First-principles data

PBEsol gives SrCaSn₂O₆ (P4/mmm, #123) a conventional cell volume (10 atoms) of 132.2 Å³ and a volume per atom of 13.22 Å³.
PBEsol gives LaY₂Li₃ (P4/mmm, #123) a unit cell volume (Z = 1) of 154.8 Å³ and a volume per atom of 25.80 Å³.
r2SCAN gives breithauptite (NiSb) (P63/mmc) a cell volume (4 atoms) of 68.48 Å³.
r2SCAN gives MgHf2Ru5B2 (P4/mbm) a unit cell volume of 269.2 Å³ and a number of formula units Z of 2.
PBEsol predicts that Ni₄GeSi (Pmn2₁, #31) has a unit cell volume of 132.6 Å³ and a number of formula units Z of 2.
PBE+D3 gives rutile SnO2 (P42/mnm) a cell volume V (Z = 2) of 75.78 Å³.
PBEsol predicts that SrIr₄P₃ (P4/mmm, #123) has a cell volume V (Z = 1) of 132.6 Å³.
PET-OMat-S+D3(BJ) (machine-learned potential) predicts that LiO (lithium peroxide) (C2/m, #12) has a cell volume V of 69.35 Å³ and a number of atoms in the cell of 8.
PBE predicts that CdZn₃ (Pmm2, #25) has a unit cell volume of 69.29 Å³ and a number of formula units Z of 1.
PBEsol gives MgZnO₂ (Pmmn, #59) a volume of the unit cell (8 atoms) of 76.37 Å³.
r2SCAN gives Mg₂IrSi₂ (P4/mbm, #127) a unit cell volume of 160.8 Å³ and a number of atoms in the cell of 10.
PBEsol predicts that Mn₂Fe₃Sb₄ (P4₂/m, #84) has a volume of the unit cell of 316.8 Å³ and a number of atoms in the cell of 18.